Sc6TaVO2 [Fm-3m, #225]
functional: WC
remark: another spin order may be lower
magnetic moment: 2.52 μB/formula unit

Pd3CuZn4 [P4/mmm, #123]
functional: DFT (r2SCAN)
magnetic moment: 0.00 μB/formula unit

CsTbSe4 [P4/nbm, #125]
functional: DFT (r2SCAN)
remark: 4f moments left out
magnetic moment: 0.00 μB/formula unit

rutile vanadium(IV) oxide
functional: DFT (LDA)
magnetic moment: 0.95 μB/formula unit

NSCl [Immm]
functional: r2SCAN+rVV10
magnetic moment: 0.00 μB/formula unit

Al3GeP2 [I-4m2, #119]
functional: DFT (PBEsol)
magnetic moment: 0.00 μB/formula unit

K4MgI6 [R-3c, #167]
functional: r2SCAN+rVV10
magnetic moment: 0.00 μB/formula unit

Ba2VO2(PO4) [Cmcm, #63]
functional: r2SCAN+U
magnetic moment: 0.00 μB/formula unit

CuBO2 [I-4m2, #119]
functional: r2SCAN+U
magnetic moment: 0.00 μB/formula unit

BaCoO2 [P3121, #152]
functional: DFT (r2SCAN)
magnetic moment: 0.00 μB/formula unit

Mn2CoPo3 [P63/mcm, #193]
functional: DFT (r2SCAN)
magnetic moment: 0.00 μB/formula unit

SrCaVO4 [I4mm, #107]
functional: PBE+U
remark: other calculations of this phase find no net moment
magnetic moment: 1.00 μB/formula unit

Fe3Sn [Fm-3m, #225]
functional: MS2
magnetic moment: 6.68 μB/formula unit

La2TeBr2 [R-3m, #166]
functional: r2SCAN+rVV10
magnetic moment: 0.00 μB/formula unit

FePd6Au [Fm-3m, #225]
functional: DFT (r2SCAN)
magnetic moment: 5.33 μB/formula unit

MnNiCu2 [I4/mmm, #139]
functional: HISS
magnetic moment: 5.00 μB/formula unit